First-principles data

| Formula | Space group | System | Functional | Remark | Result |
|---|---|---|---|---|---|
| wurtzite-derived MgGeN₂ | - | Ge self-interstitial (Geᵢ), optimal growth conditions for forming the defect | r2SCAN with HSE06 band edges | - | formation energy at the VBM for charge state +2 2.15 eV; formation energy at the VBM for charge state +1 5.19 eV; formation energy at the VBM for charge state 0 7.94 eV; formation energy at the VBM for charge state -1 11.11 eV |
| RbNa5Hg2 | Immm | - | DFT-r2SCAN | - | total magnetic moment per atom 0.00 μB per atom |
| CoYbFrSe₃ | Cmcm, #63 | - | r2SCAN+rVV10 | One compound that might be among its lowest competing phases, FrYb3Se5 (structure by analogy, space group Pnma, with 36 atoms in its primitive cell), went uncalculated, so the energy above the hull may be too low | E_above_hull 0.0 meV atom⁻¹ |
| Sb₄SiS₈ | F-43m, #216 | - | DFT-PBEsol | - | E_form -0.35 eV atom⁻¹ |
| Hf2CuGa3 | R-3m | - | DFT-r2SCAN | - | total DOS at the Fermi energy calculated with SOC 0.52 per eV per atom |
| NiHf₆Ge₂ | P-62m, #189 | - | DFT-r2SCAN | - | real permittivity ε′ at 633 nm -0.55; ε2 at 633 nm 23 |
| Zn₂Ni₉Cr | P4/mmm, #123 | - | DFT-r2SCAN | - | CIE L* 87; color coordinate a* 0.00; CIELAB b* (+ yellow, − blue) 6; C* (CIELAB color) 6 |
| RhSnS | P21/c | - | r2SCAN+rVV10 | - | density 7.58 g/cc; ΔE vs. competing phases -14 meV atom⁻¹; cohesive energy per atom 4.76 eV atom⁻¹ |